spinel FeCo2S4 was studied in r²SCAN, where its density equals 4.65 g/cm³, its energy above competing phases equals 17 meV/atom and its cohesive energy equals 4.23 eV/atom. Zr3TaC4 (Pm-3m) was studied in GGA-PBEsol, where its density equals 8.541 g/cm³, its mean distance to the nearest neighbour equals 2.303 Å, its lattice constant a equals 4.606 Å, its mean distance from Zr to its 6 nearest neighbours equals 2.303 Å and its mean distance from Ta to its 6 nearest neighbours equals 2.303 Å. AlZnLi (Imma) was studied in r²SCAN, where its density equals 3.34 g/cm³, its energy above competing phases equals 33 meV/atom, its cohesive energy equals 2.36 eV/atom and its states at Fermi level equals 0.19 per eV per atom. CrBe2O3 (P42/mmc) was studied in r²SCAN+U, where its density equals 3.94 g/cm³ and its energy above competing phases equals 73 meV/atom. Measurements on CoI2 (P-3m1) find a cohesive energy of 2.52 eV per atom (heats of formation). Measurements on CoI2 (α, P-3m1) find a density of 5.68 g/cm³. CoI2 (P-4m2) was studied in r²SCAN+rVV10, where its density equals 5.00 g/cm³ and its cohesive energy equals 2.88 eV/atom. In experiments on SnLi2Se3 (monoclinic), the density is 4.078 g/cm³ (single crystal, calculated from X-ray cell). Within optB86b-vdW, SnLi2Se3 (Cc) is found to have a density of 4.00 g/cm³. Within HSEsol, Ag7Br9 (Imm2) is found to have a density of 5.87 g/cm³ and an energy above competing phases of 45 meV/atom. CoThI6 (C2) was studied in r²SCAN+U+rVV10, where its density equals 5.43 g/cm³ and its energy above competing phases equals 34 meV/atom. Within r²SCAN, ReSmB2 (Pnma) is found to have a density of 11.35 g/cm³, an energy above competing phases of 31 meV/atom and a states at Fermi level of 0.11 per eV per atom. Tl2CuNiCl6 (Cmmm) was studied in r²SCAN, where its density equals 5.40 g/cm³, its energy above competing phases equals 39 meV/atom and its cohesive energy equals 3.05 eV/atom. Within r²SCAN+U, FePbO3 (P4mm) is found to have a density of 7.95 g/cm³ and a states at Fermi level of 0.35 per eV per atom. Measurements on unstrained SrS (Fm-3m) find a density of 3.643 g/cm³. Within GGA-PBEsol, rock-salt SrS (uniaxially strained by -1% along [001]) is found to have a density of 3.767 g/cm³, a mean distance to the nearest neighbour of 2.954 Å, a shortest distance from Sr to its first shell of neighbours of 2.954 Å, a longest distance from Sr to its first shell of neighbours of 2.988 Å and a mean transverse strain of 0.133 %. NaCu(CN)2 (P63/mmc) was studied in r²SCAN, where its density equals 2.34 g/cm³, its energy above competing phases equals 189 meV/atom and its cohesive energy equals 5.02 eV/atom. As measured, ZrCaO3 (perovskite type, Pnma) has a density of 4.621 g/cm³ (X-ray cell volume). ZrCaO3 (R3c) was studied in r²SCAN, where its density equals 4.49 g/cm³, its energy above competing phases equals 12 meV/atom and its cohesive energy equals 6.84 eV/atom. Within r²SCAN+rVV10, Ta2BBr2 (P-3m1) is found to have a density of 9.41 g/cm³, an energy above competing phases of 57 meV/atom, a cohesive energy of 6.08 eV/atom and a states at Fermi level of 0.19 per eV per atom. Within r²SCAN, Cd2LiCsS3 (P2221) is found to have a density of 4.21 g/cm³ and a cohesive energy of 2.97 eV/atom. As measured, unstrained Ta (Im-3m) has a density of 16.6 g/cm³ (bulk). Ta (Im-3m) (under biaxial strain of +0.75% in the (001) plane) was studied in GGA-PBEsol, where its density equals 16.91 g/cm³, its mean distance to the nearest neighbour equals 2.848 Å, its shortest distance from Ta to its first shell of neighbours equals 2.848 Å, its longest distance from Ta to its first shell of neighbours equals 2.848 Å and its strain normal to the (001) plane equals -0.894 %. Within GGA-PBE, Ir3W (P63/mmc) is found to have a density of 21.40 g/cm³, an energy above competing phases of 50 meV/atom, a cohesive energy of 7.91 eV/atom and a states at Fermi level of 0.64 per eV per atom. CrThI4Br2 (Immm) was studied in r²SCAN+U, where its density equals 3.67 g/cm³ and its energy above competing phases equals 104 meV/atom. HfTaSi (Pnma) was studied in GGA-PBE, where its density equals 12.10 g/cm³, its cohesive energy equals 7.06 eV/atom and its states at Fermi level equals 0.54 per eV per atom. CuTh2P3O12 (C2/c) was studied in r²SCAN, where its density equals 5.40 g/cm³, its energy above competing phases equals -6 meV/atom and its cohesive energy equals 6.25 eV/atom. Within r²SCAN, CoScB4 (Cmmm) is found to have a density of 4.76 g/cm³, a cohesive energy of 6.24 eV/atom and a states at Fermi level of 0.26 per eV per atom. Ge2O7S (P1) was studied in r²SCAN+U, where its density equals 3.82 g/cm³. LuCsS2 (R-3m) was studied in r²SCAN+rVV10, where its density equals 5.66 g/cm³, its energy above competing phases equals -85 meV/atom and its cohesive energy equals 5.00 eV/atom. Be4Co3B3 (P63mc) was studied in GGA-PBE, where its density equals 5.07 g/cm³, its cohesive energy equals 5.16 eV/atom and its states at Fermi level equals 0.08 per eV per atom. Within r²SCAN, Mn2Ge (P-62m) is found to have a density of 7.16 g/cm³, a cohesive energy of 3.62 eV/atom and a states at Fermi level of 0.439 per eV per atom. In experiments on OsSbTe (P21/c), the density is 10.96 g/cm³ (arsenopyrite type, 298 K, X-ray density). OsSbTe (P21/c) was studied in r²SCAN+rVV10, where its density equals 10.94 g/cm³, its energy above competing phases equals -31 meV/atom and its cohesive energy equals 4.77 eV/atom. Within r²SCAN, MgLa2GeO6 (R-3) is found to have a density of 6.66 g/cm³, an energy above competing phases of -22 meV/atom and a cohesive energy of 6.17 eV/atom. Pt3Y2 (Immm) was studied in r²SCAN, where its density equals 12.26 g/cm³ and its states at Fermi level equals 0.503 per eV per atom. Ni3Ca2B6 (Cmmm) was studied in GGA-PBE, where its density equals 4.56 g/cm³, its energy above competing phases equals 64 meV/atom, its cohesive energy equals 5.37 eV/atom and its states at Fermi level equals 0.29 per eV per atom. GaNi8V (P4/m) was studied in r²SCAN+rVV10, where its density equals 9.11 g/cm³, its cohesive energy equals 4.88 eV/atom and its states at Fermi level equals 0.955 per eV per atom. Within r²SCAN, LiNa2Ge (F-43m) is found to have a density of 2.48 g/cm³, an energy above competing phases of 98 meV/atom, a cohesive energy of 2.01 eV/atom and a states at Fermi level of 0.58 per eV per atom.